Mo6RbSe7 (space group R-3); DFT-r2SCAN; C15: -2.8 GPa